Calculated properties

Calculations on TiTe₄ [P4/mcc] with DFT (r2SCAN) yield a C33 of 67.31 GPa, a C44 of 13.18 GPa, a Poisson's ratio ν_H in the Hill approximation of 0.203, a longitudinal acoustic velocity (polycrystalline average) of 3.123 km/s, a polycrystalline shear wave velocity of 1.905 km/s and a Debye temperature from elastic wave velocities of 201.0 K.
With DFT-PBEsol, we obtain for Ba₂NiPtO₆ [P3m1] a C33 of 179.5 GPa, a C44 of 4.28 GPa and a Poisson's ratio ν_H in the Hill approximation of 0.361.